When MgIn8Ga2 (Cmmm, #65) is calculated with DFT (r2SCAN), the resistivity–mean free path product along the worst axis is 12.2 ×10⁻¹⁶ Ω m². We ran DFT (r2SCAN) on La4ScAg (P4/mmm, #123) and found that its plasma energy ħω_p is 3.17 eV, its square root of the mean-square Fermi velocity is 3.74 ×10⁵ m/s, its product of electrical resistivity ρ and carrier mean free path λ is 19.1 ×10⁻¹⁶ Ω m², its smallest principal plasma frequency is 2.02 eV, its maximum Drude plasma frequency is 3.61 eV and its ρ × λ (best axis) is 14.9 ×10⁻¹⁶ Ω m².